Computed values

Crystal  Symmetry  Case  Functional  Remark  Result
HfPdCuIn  F-43m  -  DFT-PBEsol  -  lowest q = 0 optical phonon frequency ν_opt (minus sign if imaginary) 114.5 cm-1; electron-phonon coupling constant λ 0.347; electronic mean free path ℓ at 300 K 6.525 nm
InGa2AlN2As2  Cm  -  DFT (r2SCAN)  -  lowest q = 0 optical phonon frequency ν_opt (minus sign if imaginary) 55.89 cm-1
YZn2Ge  P4/mmm  +1.6% (001) biaxial strain  DFT (LDA)  -  lowest q = 0 optical phonon frequency ν_opt (minus sign if imaginary) 79.20 cm-1
BaSr3Hf4O12  P4/mmm  on the lattice of BaSr3Ti4O12  DFT (r2SCAN)  -  lowest q = 0 optical phonon frequency ν_opt (minus sign if imaginary) -35.75 cm-1; mean electronic dielectric constant ε∞ 4.220; directionally averaged long-wavelength refractive index 2.054; optical birefringence (extraordinary minus ordinary) -0.001
Zn3Se2Te  Imm2  -  B3LYP  -  lowest q = 0 optical phonon frequency ν_opt (minus sign if imaginary) 63.50 cm-1
NaInH4  Cmcm  -  r2SCAN+D3(BJ)  -  lowest q = 0 optical phonon frequency ν_opt (minus sign if imaginary) 25.43 cm-1; mean electronic dielectric constant ε∞ 3.063; directionally averaged long-wavelength refractive index 1.750
WSe3  Pm-3m  +1.6% biaxial strain in the (001) plane  DFT-PBEsol  doubtful  lowest q = 0 optical phonon frequency ν_opt (minus sign if imaginary) -70.73 cm-1
Ge2C3  R3m  -  PET-MAD-S 1.6 (machine-learned potential)  -  lowest q = 0 optical phonon frequency ν_opt (minus sign if imaginary) 107.0 cm-1
Zn5Hg3S8  P3m1  -  DFT (r2SCAN)  -  lowest q = 0 optical phonon frequency ν_opt (minus sign if imaginary) 16.34 cm-1
Ti3Cu4Ge2  P-62m  -  DFT-PBEsol  -  lowest q = 0 optical phonon frequency ν_opt (minus sign if imaginary) 98.46 cm-1
BaAg2Ga2  I4/mmm  -  WC  -  lowest q = 0 optical phonon frequency ν_opt (minus sign if imaginary) 28.04 cm-1
MgCuAs  P3m1  -  PET-OMat-S (machine-learned potential)  -  lowest q = 0 optical phonon frequency ν_opt (minus sign if imaginary) 59.80 cm-1